First-principles data

Task: estimate the MACE-MPA-0 (machine-learned potential) result for Fe2PdMn6 in C2/m (+1.6% biaxial strain in the (001) plane, other dimensions held) (remark: not the ground state).
Answer: strain energy Es 5.780 meV per atom and average in-plane stress (tensile positive) 4.540 GPa

Task: estimate the r2SCAN result for a neutral vanadium-site vacancy in V2Se3 in P21/m (lattice site 2e, (x, y, z) = (0.11, 0.25, 0.14), at the V-rich chemical potential).
Answer: formation enthalpy 3.02 eV

Task: estimate the r²SCAN+rVV10 result for P21/m ZrTe3(001) on Im-3m W(110).
Answer: interface separation energy 1.77 J/m², shortest interatomic distance across the interface 2.77 angstrom and Φ(ZrTe3) − Φ(W) 0.01 eV

Task: estimate the r²SCAN+rVV10 result for the (01-12) surface of ZnIn3As3Te in R3m.
Answer: E_surf 0.67 J/m²

Q: What does r²SCAN+rVV10 give for NiAs-type PdTe (ε_[1-100] = +1.2%, uniaxial)?
A: The N(E) within ~0.2 eV of EF is 0.508 states/eV per atom, the mean Fermi velocity ⟨vF⟩ is 5.805 10⁵ m/s, the strain energy Es is 0.498 meV per atom and the uniaxial stress (tension positive) is 0.659 GPa.

Q: What does r²SCAN+rVV10 give for CsPuH2Cl8 in P-1?
A: The conduction-band density-of-states effective mass is 25 m0, the effective density of states in the conduction band at room temperature is 3.1e+21 per cm³, the separation between the lowest conduction band and the next one of the same spin is 0.23 eV, the hole mass is 31 m0, the hole density-of-states effective mass is 13 m0 and the valence band effective density of states Nv at room temperature is 1.2e+21 per cm³.

Q: What does r2SCAN give for Ti2V2W3 in R-3m?
A: The modulus of the vanadium nuclear quadrupole coupling e²Qq/h is 0.312 MHz and the highest zero-field quadrupole resonance frequency of the V nuclei is 0.067 MHz.

Task: estimate the HSE06 result for Na6O(SO4)2 in Fm-3m.
Answer: calculated smallest direct gap 4.72 eV and bandgap calculated with spin–orbit coupling (SOC) 4.69 eV

Q: What does r2SCAN give for ZnAm6Si2S14 in P3?
A: The total magnetic moment per atom is 1.57 μ_B/atom.

Q: What does r2SCAN give for ScCo2B2C in I4/mmm?
A: The minimum boron–carbon bond distance d_min is 1.49 angstrom, the minimum cobalt–boron bond distance d_min is 2.05 angstrom and the minimum scandium–carbon bond distance d_min is 2.36 angstrom.

Task: estimate the r2SCAN result for ordered Hf0.75Zr0.25Pd3 in P4/mmm.
Answer: ratio of absorption cross-section to particle volume for a small sphere suspended in water at wavelengths of 400 to 700 nm 6.0 μm²/μm³ and ratio of absorption cross-section to particle volume for a small sphere suspended in water at wavelengths of 700 to 1350 nm 1.5 μm²/μm³

Q: What does r2SCAN give for K3Bi2(PO4)3 in C2/c?
A: The mh at 3° to the (001) plane normal is 3.6 m0 and the effective hole mass along a direction 3° from the a axis is 4.9 m0.

Task: estimate the r2SCAN result for RbPO2F2 in Pnma.
Answer: shear modulus 8.5 GPa, modulus of elasticity in tension 22.2 GPa, ν 0.30, ρ 3.08 g cm⁻³, incompressibility K 17.1 GPa and Ranganathan–Ostoja-Starzewski anisotropy index 0.76

Q: What does r²SCAN+rVV10 give for ordered Hf0.2Ti0.8Se2 in P-3m1?
A: The interband part of Im ε(ω) at a photon energy of 0.5 eV is 7.7, the interband part of Im ε(ω) at a photon energy of 0.75 eV is 9.6, the interband part of Im ε(ω) at a photon energy of 1 eV is 10, the interband part of Im ε(ω) at a photon energy of 1.25 eV is 12, the interband part of Im ε(ω) at a photon energy of 1.5 eV is 18 and the interband part of Im ε(ω) at a photon energy of 2 eV is 14.

Task: estimate the r²SCAN with the coupling to phonons result for Li3Au13 in Im-3m.
Answer: r2SCAN Sommerfeld coefficient 14.36 mJ/(mol K²)

Task: estimate the r²SCAN+U result for RbPu2Cl7 in Cmmm.
Answer: ⟨q_Bader⟩(Rb) 0.92 e, ⟨q_Bader⟩(Pu) 2.09 e and ⟨q_Bader⟩(Cl) -0.73 e